Computed values

| Crystal | Symmetry | Case | Method | Result |
|---|---|---|---|---|
| AgBiTe2 | Fd-3m | element: Ag | PBEsol, harmonic | ratio of upper to lower edge frequency of the lowest phonon band gap (PBEsol, 1 if no gap) 1; zero-point vibrational energy calculated with PBEsol 14.3 meV per atom; vibrational contribution to the entropy at T = 298 K from DFT-PBEsol 207.6 J/(mol K); mean vibration frequency ⟨ω⟩ of silver atoms with the PBEsol functional 73 cm^-1; PBEsol average force constant of silver 37 N/m; one-dimensional root mean square displacement of silver atoms at 0 K (PBEsol) 0.0497 angstrom |
| PON | I-4m2 | - | PBEsol, harmonic | ratio of upper to lower edge frequency of the lowest phonon band gap (PBEsol, 1 if no gap) 1.03; zero-point vibrational energy calculated with PBEsol 110.9 meV per atom; vibrational contribution to the entropy at T = 298 K from DFT-PBEsol 36.6 J/(mol K) |